First-principles data

Within r²SCAN, BaAg2O2 in I41/amd is found to have an enthalpy of formation of -1.28 eV per atom. Silicon incorporated on the zirconium sublattice complexed with aluminum incorporated on the zirconium sublattice in monoclinic ZrO₂ in No. 14 was studied in HSE (remark: the host may rearrange around Al_Zr–Si_Zr(+2); another spin is within 0.1 eV), where its defect magnetic moment μ in the q = +2 state equals 3 μB. Within r²SCAN, tetragonal Pr₂Ni₂Cd in No. 127 is found to have an elastic constant C11 of 91.3 GPa, an elastic constant C12 of 60.0 GPa, an elastic constant C13 of 57.6 GPa, an elastic constant C33 of 98.7 GPa, an elastic constant C44 of 36.0 GPa and an elastic constant C66 of 36.3 GPa. Within r2SCAN+rVV10, monoclinic Eu₃Si₂As₄ in No. 14 is found to have a Eu 5d orbital occupancy per atom of 1.5, a Eu 4f orbital occupancy per atom of 6.9, an occupied Eu 4f band centre relative to EF of -0.28 eV, a Si 3p orbital occupancy per atom of 2.4, an As 4s orbital occupancy per atom of 1.5 and an occupied As 4s band centre relative to EF of -11.23 eV. Within r²SCAN, a neutral gadolinium-site vacancy in orthorhombic perovskite GdGaO₃ (Gd-rich) is found to have a defect formation enthalpy ΔHf of 13.35 eV. Within r²SCAN, TiV2Sb in Ama2 is found to have a Sb quadrupolar coupling constant CQ (absolute value) of 33.8 MHz and a highest nuclear quadrupole resonance frequency of antimony of 9.57 MHz. Within r²SCAN, interstitial magnesium in tetragonal Ti₃Cu₂ in No. 139 is found to have an intercalation voltage for one added Mg atom of -1.41 V, a relaxation volume of one Mg interstitial of 24.8 Å3 and a difference in total cell magnetic moment (with minus without one interstitial Mg atom) of 2.29 μB. Holes in Hf2Se3S in P-3m1 was studied in HSE06 + SOC, where its thermoelectric power (TEP) at 600 K with doping of 1e+18 per cubic centimetre equals 575 μV/K, its thermoelectric power (TEP) at 600 K with doping of 1e+19 per cubic centimetre equals 380 μV/K, its thermoelectric power (TEP) at 600 K with doping of 1e+20 per cubic centimetre equals 199 μV/K and its thermoelectric power (TEP) at 600 K with doping of 1e+21 per cubic centimetre equals 64 μV/K. amorphous Si33As9Te58 was studied in r2SCAN+rVV10 (remark: a learned potential made the glass), where its mass density equals 4.38 g/cm³. Within GGA-PBEsol, the (010) face of monoclinic Ag₂CdSiSeTe₃ in No. 8 (13.1 Å film) is found to have a valence band maximum below the vacuum level of 5.23 eV. Pm on Zn's site in MgZn3Se4 in I-42m (site 4d at 0 0.5 0.25) was studied in r2SCAN with HSE06 band edges (remark: 4f levels left out), where its (+/0) CTL above the VBM equals 2.65 eV and its (+/0) CTL below the CBM equals 0.03 eV. monoclinic Sr₂ErBiO₆ in No. 14 was studied in HSE (remark: 4f levels left out), where its calculated E_gap equals 3.79 eV. Within r2SCAN+U, CuMg14FeO16 in P4/mmm is found to have a partial DOS of Cu 3d states at EF per eV and Cu atom of 0.96, a partial DOS of Fe 3d states at EF per eV and Fe atom of 1.18 and a partial DOS of O 2p states at EF per eV and O atom of 0.032. triclinic C₁₁H₁₁BrN₂O₂S in No. 2 was studied in HSE, where its calculated E_gap equals 3.80 eV. tetragonal Cs₂CuMnI₆ in No. 139 was studied in r2SCAN+U+rVV10, where its E_hull equals 44 meV per atom, its ρ equals 5.05 g/cm³ and its formation energy per atom including spin-orbit coupling equals -0.992 eV per atom. tetragonal MoRu₂Co in No. 123 was studied in GGA-PBEsol, where its lowest optical phonon frequency at Γ (imaginary shown as negative) equals 133.8 1/cm, its ab-plane electron-phonon resistivity at room temperature equals 12.06 micro-ohm cm, its e-ph resistivity at room temperature (I ∥ c) equals 13.47 micro-ohm cm, its electron-phonon coupling constant λ equals 0.445 and its electron mean free path λ (300 K) equals 7.109 nm. amorphous Si71Al29 oxynitride with 31% N was studied in r2SCAN with HSE06's shift (remark: a learned potential made the glass), where its calculated optical gap E_opt from Tauc extrapolation equals 5.607 eV and its RI at 633 nm equals 1.710. Within r²SCAN, Ag3AsSe4 in P-43m is found to have an enthalpy of formation of -0.07 eV per atom. orthorhombic FeNiB₂ in No. 59 was studied in r²SCAN, where its largest local moment equals 1.61 μB, its magnetization equals 0.00 T, its spin polarization ratio at the Fermi energy (absolute value) equals 0.00 % and its magnetic energy difference ΔE = E_other − EFM (lowest-energy other order) equals -18 meV per magnetic atom. Within r²SCAN, monoclinic Ca₂TiO(PO₄)₂ in No. 9 is found to have an elastic constant C44 of 54.8 GPa, an elastic constant C55 of 59.7 GPa, an elastic constant C66 of 18.9 GPa, an elastic constant C15 of -20.8 GPa, an elastic constant C25 of 8.7 GPa and an elastic constant C35 of 15.2 GPa. Within r²SCAN, the (210) face of antiperovskite Sc₃InN is found to have a WF of 3.33 eV. Within HSE, rhombohedral Li₈LuO₆ in No. 148 is found to have a calculated E_gap of 0.00 eV. Within HSE06 + SOC, electrons in monoclinic Y₃PO₃ in No. 12 is found to have a (S²σ/τ)_max at room temperature of 15 ×10¹⁰ W/(m K² s), a (S²σ/τ)_max at T = 600 K of 24 ×10¹⁰ W/(m K² s) and a (S²σ/τ)_max at T = 900 K of 28 ×10¹⁰ W/(m K² s). orthorhombic KNaGa₂Bi₂Sb₆ in No. 31 (temperature: 300) was studied in Boltzmann equation in r2SCAN+rVV10, where its isotropic average of the lattice thermal conductivity tensor at room temperature (Boltzmann transport, r2SCAN meta-GGA) equals 0.91 W/m-K, its minimum principal component of κph(300 K) from the BTE at the r²SCAN level equals 0.41 W/m-K, its lattice thermal conductivity anisotropy ratio κ_max/κ_min at room temperature (BTE, r2SCAN) equals 4.52, its ⟨Γ/ω⟩ (phonon BTE, r2SCAN, 300 K) equals 3.00 % and its fraction of the phonon thermal conductivity carried by interband tunneling at room temperature (r2SCAN BTE) equals 9.11 %. tetragonal TiTaCu in No. 129 was studied in HSE, where its V/N equals 15.6 A^3/atom. Sc4NiRh2Pt in R-3m was studied in r²SCAN, where its Ni spin moment magnitude (with SOC) equals 0.46 μB. tetragonal AgAl₃As₂Te₂ in No. 115 (+1.6% biaxial strain in the (100) plane, other dimensions held) was studied in PBEsol+D3(BJ), where its calculated lowest direct bandgap equals 0.782 eV. Mg7Zn in P-6m2 was studied in GGA-PBEsol, where its calculated E_gap equals 0.00 eV. orthorhombic La₂Ni₂Zn in No. 71 was studied in r²SCAN, where its free-carrier plasma frequency equals 3.4 eV, its root mean square electron velocity on the Fermi surface equals 0.33 ×10⁶ m/s, its N(EF) for both spins equals 0.82 per eV per atom, its λ equals 0.77, its transport electron-phonon coupling constant equals 0.79 and its phonon energy at which the cumulative transport electron-phonon coupling reaches half its total equals 9.2 meV. Within r²SCAN, orthorhombic YTh₂H₆ in No. 71 is found to have a ρ of 7.89 g/cm³, an energy relative to competing phases of 3 meV per atom, a crystal binding energy relative to isolated atoms of 3.98 eV per atom and a DOS(EF) of 0.18 per eV per atom. Within MACE-MPA-0 (machine-learned potential), cubic Cs₂KMoI₆ in No. 225 is found to have a V/N of 47.6 A^3/atom. Within r2SCAN+rVV10, rhombohedral KNa₂RhBr₆ in No. 146 is found to have an enthalpy of formation of -1.27 eV per atom.